Calculated properties

Calculations on MnSeO3 [Pnma] with r2SCAN+U yield a volume of the unit cell of 248.4 Å³ and a number of atoms in the cell of 20.

With r²SCAN, we obtain for CeLuSb2 [R-3m] a cell volume (hexagonal axes, Z = 3) of 371.9 Å³ and a volume per atom of 30.99 Å³.

With GGA-PBEsol, we obtain for CsCl-type KF a unit cell volume of 32.28 Å³, a number of formula units Z of 1 and a volume per atom of 16.14 Å³.

Calculations on CsRb2At3 [P-3m1] with GGA-PBEsol yield a unit cell volume (6 atoms) of 326.5 Å³.

Calculations on hexagonal SrNiO3 [P63/mmc] with r2SCAN+U yield a unit-cell volume (Z = 2) of 118.6 Å³ and a volume per atom of 11.86 Å³.

Calculations on CrS [C2/c] with HSE06 yield a volume of the conventional unit cell (Z = 4) of 139.4 Å³.

With LDA, we obtain for InHCl [I4/mmm] a unit cell volume (12 atoms) of 259.9 Å³.

With PET-OMAD-S (machine-learned potential), we obtain for ZnCd4S3Se2 [R3m] a volume of the conventional unit cell (hexagonal axes) of 747.5 Å³ and a number of formula units Z of 3.